DFT results

- diamond cubic Si [Fd-3m], In on Si's site next to a vacancy of Si: HSE (remark: shallow levels aren't counted) most positive stable net charge 1 e, minimum stable defect charge q -2 e
- 4H-SiC [P63mc], C vacancy: HSE (remark: shallow levels aren't counted) most positive stable net charge 2 e, minimum stable defect charge q -2 e
- o-hafnium dioxide [Pca2_1], Y(Hf)-La(Hf): HSE (remark: the host may rearrange around La_Hf–Y_Hf(+2); shallow levels aren't counted) most positive stable net charge 2 e
- beta-gallia, Zn(Ga)-Si(Ga): HSE (remark: shallow levels aren't counted) most positive stable net charge 1 e, minimum stable defect charge q 0 e
- β-Si3N4 [P63/m], Si on N's site: HSE (remark: shallow levels aren't counted) most positive stable net charge 2 e, minimum stable defect charge q -1 e
- cubic yttrium(III) oxide, O(i)-Si(Y): HSE (remark: the host may rearrange around Si_Y–O_i(+3); shallow levels aren't counted) most positive stable net charge 3 e
- hexagonal lanthanum(III) oxide, Zr(La)-Sr(La): HSE (remark: the host may rearrange around Sr_La–Zr_La(+1); shallow levels aren't counted) most positive stable net charge 1 e